{"formula": "Ca1 In1 Mg1", "sg": "Pnma, no. 62", "xc": "r2SCAN", "energy above hull [meV/atom]": 6, "cohesive energy [eV/atom]": 2.48, "states at Fermi level [per eV per atom]": 0.57, "unenhanced Sommerfeld coefficient [mJ/(mol K²)]": 4.05, "density [g/cm³]": 3.61}
{"formula": "Ir1 Rh1 Ru1 V1", "sg": "Pmmm, no. 47", "xc": "r2SCAN", "energy above hull [meV/atom]": 15, "cohesive energy [eV/atom]": 6.26, "states at Fermi level [per eV per atom]": 0.75, "unenhanced Sommerfeld coefficient [mJ/(mol K²)]": 7.04, "density [g/cm³]": 13.7, "formation energy with spin-orbit coupling [eV/atom]": -0.379}
{"formula": "Co1 Ge3 Y2", "sg": "Cm, no. 8", "xc": "PBEsol+DMFT", "electronic heat capacity coefficient γ [mJ/(mol K²)]": 8.496}
{"formula": "melt-quenched amorphous zirconium-copper-phosphorus (68 at.% Zr, 14 at.% Cu and 18 at.% P)", "xc": "r2SCAN", "remark": "a learned potential made the glass", "states at Fermi level [per eV per atom]": 0.83, "bare Sommerfeld coefficient [×10⁻⁴ k_B/K per atom]": 2.4}